First-principles data

According to HSE06, Fe$_4$Al$_2$O$_9$ (P$\bar{3}$c1) has a theoretical direct band gap of 3.43 eV. According to r2SCAN, Rh2O3(III)-type In$_2$O$_3$ (at 600 K) has a frequency at 50% cumulative lattice thermal conductivity for 100 nm grains of 72 cm⁻¹ and a frequency at 90% cumulative lattice thermal conductivity for 100 nm grains of 181 cm⁻¹. At the r2SCAN+U level, Ni(SeO3)2 (P21/c) shows a stiffness coefficient c$_{11}$ of 168 GPa, a stiffness coefficient c$_{12}$ of 35.8 GPa, a stiffness coefficient c$_{13}$ of 25.9 GPa, a stiffness coefficient c$_{22}$ of 48.5 GPa, a stiffness coefficient c$_{23}$ of 38.3 GPa and a stiffness coefficient c$_{33}$ of 79.8 GPa. At the r2SCAN level, BaAl2O4 (P6322) shows a high-frequency relative permittivity of 2.86, a lattice contribution to the static dielectric constant of 9.76, an index of refraction (n) of 1.69, a birefringence Δn of 0.010, a sub-bandgap reflectance of 0.066 and an electronic polarizability of 9.52 Å³ per formula unit. In the lab, BaAl2O4 (P63) shows a refractive index of 1.683 (at 589 nm). At the r2SCAN+U+rVV10 level, NiCo3O8 (R-3m) (at 600 K) shows a wavenumber below which vibrational modes carry 50% of the heat current of 129 cm⁻¹ and a wavenumber below which vibrational modes carry 90% of the heat current of 306 cm⁻¹. According to r2SCAN, Ba$_3$Pd$_3$Al (Cmcm) has a barium 5d density of states at the Fermi energy per eV per barium atom of 0.65, a palladium 4d density of states at the Fermi energy per eV per palladium atom of 0.22 and an aluminum 3p density of states at the Fermi energy per eV per aluminum atom of 0.88. According to r2SCAN, Zr3CBi (Cmmm) has a Zr 4d orbital occupancy per atom of 3.0, a barycentre of the filled part of the Zr 4d band referenced to the Fermi energy of -2.25 eV, a C 2p orbital occupancy per atom of 3.3, a barycentre of the filled part of the C 2p band referenced to the Fermi energy of -3.39 eV, a Bi 6s orbital occupancy per atom of 1.6 and a barycentre of the filled part of the Bi 6s band referenced to the Fermi energy of -11.72 eV. At the r2SCAN level, Mg3NiRh2 (Cmmm) shows a ρλ along the worst axis of 14.0 ×10⁻¹⁶ Ω m². According to r2SCAN+rVV10, C12H10AgN5O3 (P-1) has a volume of 9.7 Å³/atom. At the r2SCAN with spin–orbit coupling level, holes in InAl3Te4 (P63mc) (remark: The undoped crystal's own electrons and holes change the coefficient by 10 μV/K or more up to 10¹⁸ per cm³ at 900 K, and the second set's often at heavier doping and lower temperature too. Those values hang on the gap, and on giving electrons and holes the same relaxation time. r2SCAN usually makes a gap too narrow. HSE06 gives these bands a gap of 1.27 eV) shows a Seebeck coefficient (1e+18 cm⁻³ doping, 600 K) of 492 μV K⁻¹, a Seebeck coefficient (1e+19 cm⁻³ doping, 600 K) of 294 μV K⁻¹ and a Seebeck coefficient (1e+21 cm⁻³ doping, 600 K) of 25 μV K⁻¹. At the HSE06 level, AgAsTeO6 (P-31c) shows a high-frequency relative permittivity of 3.62, an index of refraction (n) of 1.90, a birefringence Δn of 0.191, a sub-bandgap reflectance of 0.097 and an electronic polarizability of 12.9 Å³ per formula unit. According to MACE-MPA-0 (machine-learned potential), Zr$_2$NbPd (P4/mmm) has a lowest zone-center optical phonon frequency (negative if imaginary) of 105.4 cm⁻¹.